Crystal, Space group, System, Theory, Remark, Result
Hf3O5, C2/c, on the lattice of Ti3O5, DFT-HSE06, "doubtful: the average over energy may be far from the value at the Fermi level itself, and can even change the other way", density of states within about 0.4 eV of the Fermi energy 0.165 states/eV per atom
Be2K2Na4O5, "P42/mnm, tetragonal", O self-interstitial, r2SCAN with HSE06 band edges, further charges may be stable, emission FWHM at 300 K for hole capture in charge state -2 0.54 eV
B4Ir3Pd2Y2, "Fmmm, orthorhombic", -, DFT-r2SCAN, -, number of electrons in occupied 4d states per Y atom 2.0; normalized first moment of the occupied Y 4d projected density of states about E_F -3.20 eV; number of electrons in occupied 5d states per Ir atom 7.8; normalized first moment of the occupied Ir 5d projected density of states about E_F -4.32 eV; number of electrons in occupied 4d states per Pd atom 9.1; normalized first moment of the occupied Pd 4d projected density of states about E_F -4.07 eV
Ca2CuIO2, "R-3m, rhombohedral", -, DFT-r2SCAN, -, E above hull 65 meV atom⁻¹; cohesive energy per atom 4.65 eV/atom; D_calc 4.07 g/cm³; spin-orbit-corrected formation energy per atom -2.147 eV/atom
amorphous In40Ga33Zn27 oxide, -, -, r2SCAN+rVV10, a learned potential made the glass, average Born effective charge of Ga 2.94 e; average Born effective charge of In 3.19 e; average Born effective charge of O -2.07 e; average Born effective charge of Zn 2.14 e
BaO18V13, "P-1, triclinic", -, r2SCAN+U, -, elastic modulus c45 -9.2 GPa; elastic modulus c46 18.5 GPa; elastic modulus c56 12.4 GPa
Au2IrZn6, "C2/m, monoclinic", -, DFT-r2SCAN, -, elastic modulus c44 79.2 GPa; elastic modulus c55 44.9 GPa; elastic modulus c66 65.7 GPa; elastic modulus c15 2.5 GPa; elastic modulus c25 9.0 GPa; elastic modulus c35 -13.2 GPa
MnNiRuZn, "P4mm, tetragonal", -, DFT-r2SCAN, -, Ni–Zn nearest-neighbor distance 2.48 Å; Mn–Ni nearest-neighbor distance 2.52 Å; Mn–Ru nearest-neighbor distance 2.53 Å
Ca5Fe6O14, "R-3, rhombohedral", -, DFT-r2SCAN, -, atomic volume 13.8 A^3/atom
CoSn4, "P4/nbm, tetragonal", under biaxial strain of -0.5% in the (001) plane, DFT-PBEsol, -, relative change in the (001) interplanar spacing 0.185 %
RbCdRhBr6, P312, -, DFT-HSE06, -, calculated energy band gap 3.16 eV
Zn(0001) on top of Sr-terminated SrHfO3(101) (orthorhombic perovskite structure), -, -, r2SCAN+rVV10 with HSE06 band edges, -, electron Schottky barrier 2.33 eV
Ir6MoNb, "P-6m2, hexagonal", -, DFT-r2SCAN, -, B_0 351 GPa
AsRhTi, "F-43m, cubic", -, DFT-PBEsol, -, B_0 171 GPa
AsGePZn, "Cc, monoclinic", Ge vacancy, r2SCAN with HSE06 band edges, -, transition level ε(0/2-) measured from the VBM 1.31 eV; transition level ε(0/2-) measured down from the CBM 0.30 eV; transition level ε(2-/3-) measured from the VBM 1.38 eV; transition level ε(2-/3-) measured down from the CBM 0.23 eV; transition level ε(3-/4-) measured from the VBM 1.38 eV; transition level ε(3-/4-) measured down from the CBM 0.23 eV
In4GeS4, Pa-3, -, DFT-r2SCAN, -, net spin moment 0.00 μ_B/atom
Bi2CdCoO6, "P1, triclinic", -, r2SCAN+U, -, average partial charge on bismuth by Bader partitioning 2.25 e; average partial charge on cadmium by Bader partitioning 1.29 e; average partial charge on cobalt by Bader partitioning 1.42 e; average partial charge on oxygen by Bader partitioning -1.20 e
Ag5La6, "Immm, orthorhombic", -, DFT-r2SCAN, -, intensity reflection coefficient at 450 nm 47 %; intensity reflection coefficient at 550 nm 50 %; intensity reflection coefficient at 633 nm 58 %; intensity reflection coefficient at 650 nm 59 %
BiCu2O6V, "P-1, triclinic", -, DFT-r2SCAN, -, shear modulus 36.2 GPa; E-modulus 96.2 GPa; Poisson's coefficient ν 0.33; D_calc 6.30 g/cm³; B 88.3 GPa; universal anisotropic index 0.87
PuRu2Sn, "Fm-3m, cubic", -, DFT-r2SCAN, -, bandgap calculated with spin–orbit coupling (SOC) 0.00 eV
La2O9W2, "P-1, triclinic", La self-interstitial, r2SCAN with HSE06 band edges, -, emission FWHM at 300 K for hole capture in charge state +2 0.54 eV
Al2AuInLi2Pd2Ti3, "Imm2, orthorhombic", -, DFT-HSE06, -, atomic volume 15.9 A^3/atom
Ba2PbSe3SrTe, "Pm, monoclinic", -, G0W0+BSE, -, refractive index at 589 nm including excitonic effects 2.753
N3O6Rh, "R-3, rhombohedral", -, DFT-r2SCAN, -, net spin moment 0.00 μ_B/atom